Simulation summary

At the r²SCAN+rVV10 level, AgHgI3 (space group C2/m) shows a Vzz(Ag) of 4.09 ×10²¹ V/m² and a ηQ(Ag) of 0.22.
According to r²SCAN, Ni13ZnGe8 (space group P3_121) has a Vzz(Zn) of -4.22 ×10²¹ V/m², a ηQ(Zn) of 0.05, a Zn NQCC (absolute value) of 12.4 MHz and a highest NQR transition frequency for Zn of 3.73 MHz.
According to r²SCAN, SrSiF (space group R-3m) (evaluated at temperature T = 600 K) has a third-order force as a percentage of the second-order force for classical thermal displacements of 28, a percentage contribution of four-phonon processes to the scattering of heat-carrying phonons of 11 and a 100 × κC/(κP + κC) of 4.
According to HSE, P on Si's site in monoclinic Cu2SiS3 (space group Cc) has an ε(0/+1) − Ev of 0.66 eV, an Ec − ε(0/+1) of 1.80 eV, an ε(-1/0) − Ev of 0.98 eV and an Ec − ε(-1/0) of 1.47 eV.
At the HISS level, CH6F6N3Bi (space group R-3m) shows a computed energy gap of 3.12 eV.
According to r²SCAN, MgIn15Sn4 (space group P4/mmm) has an interband imaginary permittivity ε″ at 3 eV of 5.6 and an interband imaginary permittivity ε″ at 5 eV of 1.1.
At the G0W0 with spin-orbit coupling level, Mg3Ta2O8 (space group I4_1/a) shows a computed energy gap of 6.69 eV.
At the r²SCAN level, PtInSb (space group P4/nmm) shows a 5s orbital population per Sb atom (occupied states) of 1.7, an EF-referenced center of mass of the occupied Sb 5s partial DOS of -9.54 eV, a 5p orbital population per Sb atom (occupied states) of 3.1 and an EF-referenced center of mass of the occupied Sb 5p partial DOS of -4.14 eV.
According to r²SCAN, Pd5Zn2 (space group C2/c) has an interband imaginary permittivity ε″ at 0.5 eV of 71, an interband imaginary permittivity ε″ at 0.75 eV of 56, an interband imaginary permittivity ε″ at 1 eV of 49, an interband imaginary permittivity ε″ at 1.25 eV of 38, an interband imaginary permittivity ε″ at 1.5 eV of 30 and an interband imaginary permittivity ε″ at 2 eV of 20.
According to r²SCAN+rVV10, La7SiBi2N2 (space group I4/mmm) has a σ_abs/V for a small spherical nanoparticle in water at λ = 400–700 nm of 14 μm²/μm³ and a σ_abs/V for a small spherical nanoparticle in water at λ = 700–1350 nm of 11 μm²/μm³.
According to r²SCAN, YScRuO6 (space group P-31c) has a magnetic moment of 0.22 μB/atom.
At the r²SCAN with HSE06 band edges level, the Ta2Si–AlN(000-1) interface (remark: this method failed its lab check) shows a barrier height ΦBn of 2.29 eV and a barrier height ΦBp of 3.32 eV.
At the r²SCAN level, LaMnNi4 (space group Cmmm) shows a C11 of 193 GPa, a C12 of 95.9 GPa, a C13 of 93.1 GPa, a C22 of 192 GPa, a C23 of 78.5 GPa and a C33 of 233 GPa.
At the r²SCAN+rVV10 level, NaTi3VO3 (space group R3m) shows a density of 4.74 g/cm³, an energy above the lowest-energy combination of other phases of 84 meV per atom, a cohesive energy of 5.74 eV atom⁻¹ and a D(EF) of 0.17 per eV per atom.
At the r²SCAN level, MgFe4Ge6 (space group I-42m) shows a density of states at the Fermi energy of 0.13 per eV per atom.
According to r²SCAN, Y2Se2S (space group Cmcm) (evaluated at temperature T = 300 K) has a κL along a of 3.4 W/m-K, a lattice contribution to the b-axis thermal conductivity of 2.4 W/m-K and a lattice thermal conductivity along the c axis of 1.8 W/m-K.